Calculated properties

According to PBEsol, ordered Hf0.5Ti0.5O2 in C2/m has a unit cell volume (24 atoms) of 304.8 Å³.

According to TM, TaAgGa2 in P4/mmm has a unit cell volume (Z = 1) of 63.47 Å³.